DFT results

With LDA, we obtain for Cd1 Mn1 Te3 Zn1 in Imm2 a unit-cell volume of 362.5 Å³ and a number of formula units Z of 2. Calculations on La3LuO6 in Cm with MACE-MPA-0 (machine-learned potential) yield a unit-cell volume of 316.4 Å³, a number of formula units Z of 2 and a volume per atom of 15.82 Å³.